Calculations on Rh3PtAl4 (space group P4/mmm) with PBEsol+DMFT yield an electronic heat capacity coefficient of 9.096 mJ/(mol K²). Calculations on MnAl12 (space group Im-3) (at 20 GPa) with PBEsol+DMFT yield an electronic heat capacity coefficient of 6.21 mJ/(mol K²).